Computed values

formula  symmetry  theory  mean lattice thermal conductivity at 300 K [W/(m K)]  mean lattice thermal conductivity at 300 K with a single isotope of each element [W/(m K)]
In2AlSb3  C2221  PET-OMat-S (machine-learned potential)  8.758  8.792